Cu3 O4 Rb1 (P4/mmm); r²SCAN; unit cell volume: 128.6 Å³; number of formula units Z: 1
Cd4SSe3 (Pm); PET-MAD-S 1.6 (machine-learned potential); unit cell volume: 223.3 Å³; number of formula units Z: 1